{"compound": "calcite CaCO3", "space_group": "R-3c", "system": "electron transport", "method": "r2SCAN + spin-orbit coupling", "Seebeck coefficient at 600 K (doping 1e+18 per cm³) [μV/K]": -794, "Seebeck coefficient at 600 K (doping 1e+19 per cm³) [μV/K]": -596, "Seebeck coefficient at 600 K (doping 1e+20 per cm³) [μV/K]": -399, "Seebeck coefficient at 600 K (doping 1e+21 per cm³) [μV/K]": -212}
{"compound": "monoclinic LuBiO4", "space_group": "C2/c", "system": "holes", "method": "r2SCAN + spin-orbit coupling", "remark": "The undoped crystal's own electrons and holes change the coefficient by 10 μV/K or more up to 10¹⁹ per cm³ at 900 K, and the second set's often at heavier doping and lower temperature too. Those values, of which some even have their sign reversed, hang on the gap, and on giving electrons and holes the same relaxation time. r2SCAN usually makes a gap too narrow. HSE06 gives these bands a gap of 2.07 eV", "Seebeck coefficient at 600 K (doping 1e+18 per cm³) [μV/K]": 786, "Seebeck coefficient at 600 K (doping 1e+19 per cm³) [μV/K]": 590, "Seebeck coefficient at 600 K (doping 1e+20 per cm³) [μV/K]": 393, "Seebeck coefficient at 600 K (doping 1e+21 per cm³) [μV/K]": 206}